Calculated properties

| Formula | Space group | Functional | Result |
|---|---|---|---|
| RaSr2As2 | P-3m1 | r²SCAN+rVV10 | hole mass (in the ab plane) 1.2 m_e; hole mass (along c) 2.3 m_e |
| Sm<sub>3</sub>TaO<sub>7</sub> | C222<sub>1</sub>, No. 20 | DFT-r2SCAN | hole mass (along a) 1.1 m_e; hole mass (along b) 3.2 m_e; hole mass (along c) 4.2 m_e |
| FrOH·H2O | Cmc21 | DFT-r2SCAN | hole mass (along a) 8.1 m_e; hole mass (along c) 21 m_e; hole mass (along b) 26 m_e |
| orthorhombic CdCoSnO4 | Imma | r²SCAN+U | hole mass (along a) 1.6 m_e; hole mass (along b) 1.8 m_e |
| RbTl<sub>4</sub>I<sub>5</sub> | Immm, No. 71 | r²SCAN+rVV10 | hole mass (along b) 0.41 m_e; hole mass (along a) 0.66 m_e; hole mass (along c) 3.8 m_e |
| CaGeSeO<sub>6</sub> | P-31c, No. 163 | DFT-r2SCAN | hole mass (in the ab plane) 9.5 m_e; hole mass (along c) 6.6 m_e |
| C<sub>10</sub>H<sub>12</sub>Cl<sub>2</sub>N<sub>4</sub>O<sub>2</sub>Zn | P-1, No. 2 | r²SCAN+rVV10 | hole mass (at 25° from [101]) 7.5 m_e; hole mass (at 6° from b) 14 m_e; hole mass (at 13° from [10−1]) 44 m_e |
| Mg<sub>3</sub>InGaO<sub>6</sub> | R3m, No. 160 | DFT-r2SCAN | hole mass (in the ab plane) 1.6 m_e |
| TlCdFe<sub>2</sub>Br<sub>8</sub> | P1, No. 1 | r²SCAN+U+rVV10 | hole mass (at 9° from the normal to the ac plane) 20 m_e |
| MgHg<sub>2</sub>Cd<sub>2</sub>Se<sub>5</sub> | I-4m2, No. 119 | r²SCAN+rVV10 | hole mass (in the ab plane) 0.59 m_e; hole mass (along c) 2.7 m_e |
| InTa(PO<sub>4</sub>)<sub>2</sub>(SO<sub>4</sub>) | Cc, No. 9 | DFT-r2SCAN | hole mass (at 3° from c) 10 m_e |
| Ca<sub>2</sub>Pt<sub>3</sub>O<sub>8</sub> | R-3m, No. 166 | DFT-r2SCAN | hole mass (in the ab plane) 3.6 m_e; hole mass (along c) 3.0 m_e |
| monoclinic Cs<sub>2</sub>CdI<sub>4</sub> | P2<sub>1</sub>/m, No. 11 | r²SCAN+rVV10 | hole mass (along b) 0.32 m_e; hole mass (at 5° from a) 6.2 m_e; hole mass (at 5° from the normal to the ab plane) 12 m_e |
| GeO<sub>2</sub> | Cc, No. 9 | DFT-r2SCAN | hole mass (along c) 1.9 m_e |
| AgPdPtO<sub>4</sub> | Imma, No. 74 | DFT-r2SCAN | hole mass (along c) 3.4 m_e; hole mass (along a) 4.1 m_e; hole mass (along b) 5.1 m_e |
| Rb2(O2)Br | C2/m | r²SCAN+rVV10 | hole mass (along b) 3.4 m_e; hole mass (at 3° from a) 19 m_e |